DFT results

crystal, symmetry, functional, net magnetic moment μ [Bohr magnetons per atom]
NaCuZrSe3, Pnma, r2SCAN meta-GGA, 0.00
rock-salt ThAs, -, r²SCAN+rVV10, 0.00
TlBiF4, R-3m, r²SCAN+rVV10, 0.00
Rb2PdCl4, P4/mmm, r²SCAN+rVV10, 0.00
Cr3MnB4, Pmm2, DFT (PBE), 0.00
Hf2OsSi2, P4/mbm, r2SCAN meta-GGA, 0.00
WSb2O6, P21/c, r²SCAN+D4, 0.00
Ca3Pu2Pb3, P63/mcm, r²SCAN+rVV10, 1.32
Ca7Bi2S10, R-3m, r²SCAN+rVV10, 0.00
SrInAlSe4, Ama2, r²SCAN+rVV10, 0.00
CsNaLu2O4, R-3m, HSE06 hybrid DFT, 0.00
Pb2AlBr7, P1, r²SCAN+rVV10, 0.00
CsNaAu2Te2, Ibam, vdW-DF3-opt2, 0.00
Cs3KPb4, P-4n2, r2SCAN meta-GGA, 0.00
W2Fe3Si, P63/mmc, r2SCAN meta-GGA, 1.22
Li5Bi6, Immm, DFT (PBE), 0.00
Rb4NiPd3F12, R-3m, r²SCAN+U, 0.00
Rb2GeCl2F4, I4/mmm, r2SCAN meta-GGA, 0.00
Li12Zn3Al3Sn2, R3m, DFT (PBEsol), 0.00
SrHgO2, R-3m, r²SCAN+rVV10, 0.00
CsTaNbS4, Cmm2, r2SCAN meta-GGA, 0.00
AgAuBr4, I4/mcm, rev-vdW-DF2, 0.00
MgCN2, C2/m, r2SCAN meta-GGA, 0.00
La3AlO6, Cmc2_1, r²SCANh, 0.00
Sr2TiGeN4, P4mm, HSE06 hybrid DFT, 0.00
ScSn3Cl9, R-3, r²SCAN+rVV10, 0.00
InSnF7, P-1, r²SCAN+rVV10, 0.00
beta-AgBiSe2, -, r2SCAN meta-GGA, 0.00
CaBC7, P-6m2, DFT (PBEsol), 0.00
Co2Mn2W3O13, Cmm2, DFT (PBE), 0.20
CuFeS2, R3m, r2SCAN meta-GGA, 0.00
rock-salt TlCl, Fm-3m, r²SCAN+rVV10, 0.00